Calculated properties

Crystal, Symmetry, Case, Theory, Remark, Result
monoclinic Re2BrCl8, #12, -, r2SCAN+rVV10, -, "sizes of spin moments (with spin-orbit coupling, Re) 0.73 μB"
triclinic Na8P8O24·6H2O, #2, -, r2SCAN, -, electron density of states mass 0.60 m_e; effective density of conduction states at 300 K 1.2e+19 per cm³; distance to the next conduction band 1.20 eV; hole mass 16 m_e; hole density of states mass 9.3 m_e; effective density of valence states at 300 K 7.1e+20 per cm³
Al2CrO5, Cmcm, -, HSE06, -, sizes of the largest moments within atomic spheres (Cr) 1.62 μB
tetragonal BaPd2SnSb, #129, -, r2SCAN, -, "electrons per atom (filled shells, Sn 5p) 2.9; band centre from the Fermi level (filled shells, Sn 5p) -2.59 eV; electrons per atom (filled shells, Sb 5s) 1.7; band centre from the Fermi level (filled shells, Sb 5s) -9.43 eV; electrons per atom (filled shells, Sb 5p) 3.7; band centre from the Fermi level (filled shells, Sb 5p) -3.13 eV"
monoclinic Y4N2Se2S, #12, -, r2SCAN with spin–orbit coupling, -, undoped Seebeck coefficient (900 K) -93 μV/K
tetragonal ScTi4Pt5, #123, -, r2SCAN, -, elastic constant (C11) 348 GPa; elastic constant (C12) 76.1 GPa; elastic constant (C13) 147 GPa; elastic constant (C33) 338 GPa; elastic constant (C44) 101 GPa; elastic constant (C66) 49.4 GPa
rhombohedral GaAl3P2Bi2, #160, +1.5% biaxial strain parallel to (0001), HSE06, -, calculated band gap 0.00 eV
orthorhombic LaCrGeO5, #55, -, r2SCAN+U, -, distance to the next valence band of its spin 0.00 eV
Zn8GaAl2, C2/m, -, r2SCAN, -, formation energy 0.05 eV per atom
brownmillerite Ba2In2O5, -, "(001) plane strained biaxially by +1%, remaining dimensions unchanged", r2SCAN, -, "energy relative to the unstrained cell 2.162 meV/atom; mean in-plane stress, positive in tension 2.355 GPa"
orthorhombic Cs2Te2, #55, -, HSE06 with spin–orbit coupling, -, "undoped conductivity over relaxation time (a, 900 K) 0.00012 ×10¹⁸ per Ω m s; undoped conductivity over relaxation time (b, 900 K) 0.00013 ×10¹⁸ per Ω m s; undoped conductivity over relaxation time (c, 900 K) 0.00023 ×10¹⁸ per Ω m s"
Fm-3m BaF2(111) on R-3m Sb2Te3(0001), -, -, r2SCAN+rVV10, -, work of separation 0.235 J/m²; shortest distance across 3.85 Å; interface dipole 0.0614 eV
orthorhombic La3GeBi, #63, -, r2SCAN+rVV10, -, plasma frequency 2.29 eV; rms Fermi velocity 3.14 ×10⁵ m/s; resistivity times mean free path 31.9 ×10⁻¹⁶ Ω m²; lowest plasma frequency 1.95 eV; highest plasma frequency 2.70 eV; resistivity times mean free path along best axis 24.5 ×10⁻¹⁶ Ω m²
SrGaSbO, P63mc, -, r2SCAN, -, electron mass (in the ab plane) 0.19 m_e; electron mass (along c) 2.4 m_e
LaGd3O4Br4, Amm2, -, r2SCAN+rVV10, -, electron mass (along a) 4.1 m_e; electron mass (along b) 10 m_e; electron mass (along c) 34 m_e
rhombohedral CoAuSn6, #148, -, PBEsol, without LO-TO splitting, highest zone-center phonon 252 cm⁻¹